formula & symmetry & case & method & remark & result & measured \\
\hline
LiIr2Si & Fm-3m & (110) surface & r²SCAN & - & surface energy γ 2.25 J/m² & - \\
MnTeSe4 & C2/m & - & r2SCAN+rVV10 & - & stiffness matrix element C$_{44}$ 33.2 GPa; stiffness matrix element C$_{55}$ 20.5 GPa; stiffness matrix element C$_{66}$ 10.9 GPa; stiffness matrix element C$_{15}$ -12.2 GPa; stiffness matrix element C$_{25}$ -0.1 GPa; stiffness matrix element C$_{35}$ -18.6 GPa & - \\
rhombohedral barium calcium tungsten oxide & No. 148 & - & r2SCAN+U & - & formation energy -3.07 eV/atom & - \\
monoclinic La$_4$SnPS$_2$ & No. 10 & - & r2SCAN+rVV10 & - & La 5d orbital occupancy per atom 2.0; La 4f orbital occupancy per atom 0.2; band center ε_4f − E$_F$ of occupied La states -2.06 eV; Sn 5s orbital occupancy per atom 1.3; band center ε_5s − E$_F$ of occupied Sn states -6.79 eV; Sn 5p orbital occupancy per atom 2.9 & - \\
InB3PBi3 & Pmm2 & - & PBEsol & - & density of states within about 0.2 eV of the Fermi energy 0.210 states/eV per atom & - \\
HgZnSe2 & Pnma & - & r2SCAN+rVV10 & - & computed spin-orbit-corrected direct band-gap energy 0.68 eV & - \\
rhombohedral Sr$_3$YIr$_8$ & No. 160 & - & r²SCAN & - & modulus of the Ir atomic spin moment with SO coupling 0.00 μ_B; net μ$_{spin}$ (SOC) 0.00 μB per formula unit & - \\
cubic Cs$_2$HgMnBr$_6$ & No. 225 & - & r2SCAN+U+rVV10 & - & energy above the convex hull 24 meV atom⁻¹; mass per unit volume 5.11 g/cm3; ΔH$_f$ (incl. SOC) -1.385 eV/atom & - \\
rhombohedral La$_2$CF & No. 166 & - & r²SCAN & - & bulk modulus B$_0$ 81 GPa & - \\
double perovskite Ba$_2$ErRuO$_6$ & - & - & r²SCAN & - & average on-site IFC (Ba) 90 N/m; average on-site IFC (Er) 261 N/m; average on-site IFC (Ru) 555 N/m; average on-site IFC (O) 170 N/m & - \\
chalcopyrite GaAlP$_2$ & - & missing aluminum atom (VAl) & r2SCAN with HSE06 band edges & further charges may be stable & ZPL energy for hole capture by the -2 charge state 1.19 eV; reorganization energy for hole capture by the q = -2 defect 0.17 eV; average vibrational quantum for hole capture by a center of charge -2 26 meV; lower bound to the Huang-Rhys S factor for hole capture at a centre in charge state -2 6.5; classical hole capture barrier from the configuration coordinate diagram (initial charge -2) 1.51 eV; luminescence peak if a centre of charge -2 captures a hole radiatively 1.02 eV & - \\
orthorhombic Mg$_2$PdCuGa$_4$ & No. 38 & - & r²SCAN & - & minimum copper–gallium bond distance d$_{min}$ 2.50 Å; minimum palladium–gallium bond distance d$_{min}$ 2.56 Å; minimum magnesium–copper bond distance d$_{min}$ 2.66 Å; minimum magnesium–palladium bond distance d$_{min}$ 2.68 Å & - \\
half-Heusler ScNiBi & - & missing scandium atom (VSc) & r2SCAN with HSE06 band edges & - & charge-state transition level (0/-) referenced to the VBM 0.01 eV; charge-state transition level (0/-) under the CBM 0.25 eV; charge-state transition level (-/2-) referenced to the VBM 0.06 eV; charge-state transition level (-/2-) under the CBM 0.21 eV; charge-state transition level (2-/3-) referenced to the VBM 0.13 eV; charge-state transition level (2-/3-) under the CBM 0.13 eV & - \\
tetragonal Hf$_2$Nb$_2$Zn & No. 139 & - & r²SCAN & - & Bader partial charge averaged over Hf sites 0.88 e; Bader partial charge averaged over Nb sites -0.33 e; Bader partial charge averaged over Zn sites -1.10 e & - \\
Sc2Cu2Zn15 & R-3m & - & r²SCAN & - & mean Sc Bader volume 12.8 Å^3; mean Cu Bader volume 14.6 Å^3; mean Zn Bader volume 14.9 Å^3 & - \\
cubic EuPt$_4$In & No. 216 & - & r²SCAN & - & interband imaginary permittivity ε″ at 3 eV 14; interband imaginary permittivity ε″ at 5 eV 8.4 & - \\
CaPdBi2 & Cmcm & - & r2SCAN+rVV10 & - & stiffness matrix element C$_{44}$ 4.8 GPa; stiffness matrix element C$_{55}$ 16.4 GPa; stiffness matrix element C$_{66}$ 23.0 GPa & - \\
monoclinic Ca$_6$AgIn$_5$ & No. 10 & - & r²SCAN & - & optical dielectric constant (real part, 633 nm) -6.7; imaginary dielectric function ε$_2$(633 nm) 11 & - \\
tetragonal Mg$_2$FeRh$_3$ & No. 123 & - & r²SCAN & - & volume-normalised absorption cross-section of a small spherical particle in water over 400–700 nm 15 μm²/μm³; volume-normalised absorption cross-section of a small spherical particle in water over 700–1350 nm 5.2 μm²/μm³ & - \\
BaAuGe3 & I4mm & - & r²SCAN & - & stiffness matrix element C$_{11}$ 116 GPa; stiffness matrix element C$_{12}$ 52.1 GPa; stiffness matrix element C$_{13}$ 42.8 GPa; stiffness matrix element C$_{33}$ 115 GPa; stiffness matrix element C$_{44}$ 45.5 GPa; stiffness matrix element C$_{66}$ 36.9 GPa & - \\
rhombohedral Hf$_2$CuZn$_{16}$ & No. 160 & - & r²SCAN & - & ρλ along the worst axis 21.5 ×10⁻¹⁶ Ω m² & - \\
tetragonal Ba$_4$Bi$_2$O & No. 107 & hole transport & r2SCAN + SOC & The undoped crystal's own electrons and holes change the coefficient by 10 μV/K or more up to 10¹⁸ per cm³ at 600 K and up to 10¹⁹ at 900 K, and the second set's often at heavier doping and lower temperature too. Those values hang on the gap, and on giving electrons and holes the same relaxation time. r2SCAN usually makes a gap too narrow. HSE06 gives these bands a gap of 0.49 eV & absolute Seebeck coefficient S(T = 900 K) at doping level N = 1e+18 cm⁻³ 93 μV/K; absolute Seebeck coefficient S(T = 900 K) at doping level N = 1e+19 cm⁻³ 253 μV/K; absolute Seebeck coefficient S(T = 900 K) at doping level N = 1e+20 cm⁻³ 128 μV/K; absolute Seebeck coefficient S(T = 900 K) at doping level N = 1e+21 cm⁻³ 67 μV/K & - \\
Ag$_2$SiO$_3$(001) [P2$_1$2$_1$2$_1$] contacted by Ti$_3$AlN(110) [Pm$\bar{3}$m] & - & - & r2SCAN+rVV10 with HSE06 band edges & this method failed a lab check: a barrier's change between two metals on one substrate & n-type Schottky barrier height 0.26 eV; p-type Schottky barrier height 1.76 eV & - \\
tetragonal Ag$_2$ZnSiS$_4$ & No. 121 & - & HSE06 & - & computed bandgap 2.35 eV & Ag2ZnSiS4 (monoclinic, Pc): band gap = 3.28 eV (direct) \\